Calculated properties

compound, symmetry, method, result
BaSrSi4O4N4, "P1, triclinic", HSE, unit cell volume 376.0 Å³; number of formula units Z 2
Y3ZnAl3Si2, "P-62m, hexagonal", GGA-PBEsol, volume of the conventional unit cell 171.8 Å³; number of atoms in the cell 9
Li2ZrN2, P-3m1, r²SCAN+rVV10, cell volume V 50.30 Å³; number of atoms in the cell 5
matlockite-type BaFCl, -, PET-OMat-S (machine-learned potential), volume of the unit cell 145.9 Å³; number of atoms in the cell 6; volume per atom 24.32 Å³
half-Heusler ScAuSn, "F-43m, cubic", r²SCAN, cell volume V (12 atoms) 270.8 Å³
YInSe3, R3m, r²SCAN+rVV10, "volume of the unit cell (hexagonal axes, Z = 3) 429.9 Å³"
Li2HgSiS2Se2, "Fmm2, orthorhombic", r²SCAN, unit cell volume 712.6 Å³; number of formula units Z 4
RbLiGeF6, "P312, trigonal", PBE0, unit cell volume 141.7 Å³; number of formula units Z 1; volume per atom 15.75 Å³
RuRh, C2, GGA-PBEsol, unit cell volume (12 atoms) 160.9 Å³
BaScGaTe4, "P-42m, tetragonal", GGA-PBEsol, unit-cell volume 488.5 Å³; number of atoms in the cell 14; volume per atom 34.89 Å³
W4Ta, R-3m, SCAN, unit cell volume (hexagonal axes) 237.2 Å³; number of atoms in the cell 15
Ni5AgCu4Sb2, Cm, r²SCAN, cell volume V 311.5 Å³; number of atoms in the cell 24; volume per atom 12.98 Å³